Calculated properties

Task: estimate the r²SCAN result for Sc$_2$TaB$_6$ (space group #191).
Answer: average QTAIM charge of Sc 1.57 e, average QTAIM charge of Ta 1.50 e and average QTAIM charge of B -0.77 e

Task: estimate the r²SCAN result for Ca6Al3Si8N18 (space group P1).
Answer: average QTAIM charge of Ca 1.51 e, average QTAIM charge of Al 2.49 e, average QTAIM charge of Si 3.16 e and average QTAIM charge of N -2.33 e

Q: What does r²SCAN give for La$_2$CoAl$_8$ (space group #123)?
A: The average QTAIM charge of La is 0.90 e, the average QTAIM charge of Co is -3.14 e and the average QTAIM charge of Al is 0.17 e.

Task: estimate the r²SCAN result for Ce$_2$PuS$_6$ (space group #71).
Answer: average QTAIM charge of Ce 1.99 e, average QTAIM charge of Pu 2.00 e and average QTAIM charge of S -1.00 e